formula & space group & method & unit cell volume (hexagonal axes, Z = 3) [Å³] \\
\hline
CsScSe2 & R-3m & PET-OMAD-S (machine-learned potential) & 336.3 \\